First-principles data

Boltzmann equation in the hybrid HSE06, with Zn's mass set to 24.3 gives ordered Mg₀.₇₅Zn₀.₂₅Te [I4̄2m] (temperature: 300, grain: 20, mass of: Zn, mass: 24.3) a proportion of lattice thermal conductivity due to interband phonon tunnelling at 300 K (Boltzmann transport, HSE06, modified mass for one element) of 0.84 %, a HSE06-BTE ratio of four-phonon to total scattering for heat-conducting modes at T = 300 K, with the mass of one atomic species altered of 18.0 %, a 50% heat accumulation mean free path Λ50 at 300 K from the Boltzmann transport equation (HSE06, mass substitution on one element) of 226.0 nm, an a-axis lattice thermal conductivity at 300 K (BTE, HSE06, atomic mass of one element modified) of 14.46 W/(m·K), a κph,b (300 K, HSE06 BTE, modified mass for one atomic species) of 14.46 W/(m·K) and a c-axis κL at 300 K (HSE06, phonon BTE, one element's mass modified) of 13.84 W/(m·K).